Simulation summary

Ba2S (P4/nmm) by r2SCAN+rVV10 => monolayer strain on release from the crystal -0.5 %, centre-to-centre layer separation in the crystal 12.71 Å, shortest interlayer contact 4.56 Å